Calculated properties

DFT-r2SCAN run on PtZnF6 in R-3 finished: unit-cell volume (hexagonal axes, Z = 3) = 295.0 Å³, volume per atom = 12.29 Å³
BEEF-vdW run on Y2ZnGe in P21/m finished: unit-cell volume = 189.5 Å³, number of atoms in the cell = 8